Calculated properties

formula & space group & functional & hole eff. mass (22° from ab-plane normal) [m0] & effective hole mass 28° away from the [110] direction [m0] & hole effective mass at 19 degrees from the crystallographic a direction [m0] \\
\hline
Sn2CrInCl8 & P-1 & r2SCAN+U+rVV10 & 0.69 & 8.0 & 21 \\